Calculated properties

DFT (PBEsol) gives tetragonal ordered AlP0.8As0.2 (I-4m2, #119) a static dielectric constant of 11.
DFT (r2SCAN) predicts that orthorhombic BaAuSeF (Cmme, #67) has a static dielectric constant of 11.
DFT (r2SCAN) predicts that NaGaO2 (Pna21) has a static dielectric constant of 6.
HSE06+D3 predicts that wurtzite InP (P63mc) has a static dielectric constant of 11. As measured, InP (F-43m) has a static permittivity of 12.1 (298 K, at 1 MHz).
r2SCAN+U and HSE06 predicts that LiMnBO3 (P-6) has a static dielectric constant of 7.
DFT (r2SCAN) predicts that SiPN3 (Cc) has a static dielectric constant of 8.
r2SCAN and HSE06 predicts that orthorhombic BaRu2Xe5F22 (Fmmm, #69) has a static dielectric constant of 6.
DFT (r2SCAN) predicts that In2O3 (Pbcn) (+1.5% biaxial strain in the (001) plane) has a static dielectric constant of 14.
DFT (r2SCAN) predicts that GaAl2BP4 (R3m) (+2.4% biaxial strain in the (0001) plane) (remark: doubtful) has a static dielectric constant of 11.
r2SCAN+U+rVV10 and HSE06 predicts that rhombohedral CoMn3O8 (R-3m, #166) has a static dielectric constant of 14.
DFT (r2SCAN) gives monoclinic CaGe(PO4)2 (C2/c, #15) a static dielectric constant of 8.
r2SCAN and r2SCAN+rVV10 gives monoclinic SeS2 (C2, #5) a static dielectric constant of 6.
r2SCAN and r2SCAN+rVV10 gives tetragonal Sr2CaAsN (P4/mmm, #123) a static dielectric constant of 56.
DFT (PBEsol) predicts that orthorhombic ordered Ge0.5Si0.5O2 (Cmmm, #65) (with the lattice vectors of SnSiO4) (remark: doubtful) has a static dielectric constant of 25.
DFT (r2SCAN) gives rhombohedral BaSrSe2O8 (R-3, #148) a static dielectric constant of 9.
DFT (r2SCAN) predicts that tetragonal RbLiS (P4/nmm, #129) has a static dielectric constant of 8.